Calculated properties

* K4SrBr6 (R-3c): r2SCAN with spin–orbit coupling valence-band spin splitting 0.00 meV, valence-band spin-splitting coefficient α 0.00 eV Å, conduction-band spin splitting 0.00 meV, spin-splitting parameter α of the conduction band 0.00 eV Å
* SrSb2S4 (Cmcm): r2SCAN with spin–orbit coupling valence-band spin splitting 0.00 meV, valence-band spin-splitting coefficient α 0.00 eV Å, conduction-band spin splitting 0.00 meV, spin-splitting parameter α of the conduction band 0.00 eV Å
* InNaCs<sub>2</sub>I<sub>4</sub> (P2/m, #10): r2SCAN with spin–orbit coupling valence-band spin splitting 0.00 meV, valence-band spin-splitting coefficient α 0.00 eV Å, conduction-band spin splitting 0.00 meV, spin-splitting parameter α of the conduction band 0.00 eV Å
* BaLaInO<sub>4</sub> (barium lanthanum indate) (P2<sub>1</sub>/c, #14): r2SCAN with spin–orbit coupling valence-band spin splitting 0.00 meV, valence-band spin-splitting coefficient α 0.00 eV Å, conduction-band spin splitting 0.00 meV, spin-splitting parameter α of the conduction band 0.00 eV Å
* InLi<sub>2</sub>AsS<sub>4</sub> (Imma, #74): r2SCAN with spin–orbit coupling valence-band spin splitting 0.00 meV, valence-band spin-splitting coefficient α 0.00 eV Å, conduction-band spin splitting 0.00 meV, spin-splitting parameter α of the conduction band 0.00 eV Å
* C11H11BrS3Si (P-1): r2SCAN with spin–orbit coupling valence-band spin splitting 0.00 meV, valence-band spin-splitting coefficient α 0.00 eV Å, conduction-band spin splitting 0.00 meV, spin-splitting parameter α of the conduction band 0.00 eV Å
* AuCs<sub>6</sub>Cl<sub>5</sub> (C2/m, #12): r2SCAN with spin–orbit coupling valence-band spin splitting 0.00 meV, valence-band spin-splitting coefficient α 0.00 eV Å, conduction-band spin splitting 0.00 meV, spin-splitting parameter α of the conduction band 0.00 eV Å
* LaCa<sub>2</sub>LiTe<sub>4</sub> (P2/m, #10): r2SCAN with spin–orbit coupling valence-band spin splitting 0.00 meV, valence-band spin-splitting coefficient α 0.00 eV Å, conduction-band spin splitting 0.00 meV, spin-splitting parameter α of the conduction band 0.00 eV Å
* UO<sub>2</sub>(SeO<sub>4</sub>) (uranyl selenate) (P2<sub>1</sub>/c, #14): r2SCAN with spin–orbit coupling valence-band spin splitting 0.00 meV, valence-band spin-splitting coefficient α 0.00 eV Å, conduction-band spin splitting 0.00 meV, spin-splitting parameter α of the conduction band 0.00 eV Å
* Li2MgSiSe4 (Pmn21): r2SCAN with spin–orbit coupling valence-band spin splitting 8 meV, valence-band spin-splitting coefficient α 0.15 eV Å, conduction-band spin splitting 0.00 meV, spin-splitting parameter α of the conduction band 0.07 eV Å
* C<sub>13</sub>H<sub>10</sub>BrNO (P2<sub>1</sub>, #4): r2SCAN with spin–orbit coupling valence-band spin splitting 0.00 meV, conduction-band spin splitting 0.00 meV
* ordered Hg<sub>0.5</sub>Zn<sub>0.5</sub>CrO<sub>4</sub> (P-3m1, #164): r2SCAN with spin–orbit coupling valence-band spin splitting 0.00 meV, valence-band spin-splitting coefficient α 0.00 eV Å, conduction-band spin splitting 0.00 meV, spin-splitting parameter α of the conduction band 0.00 eV Å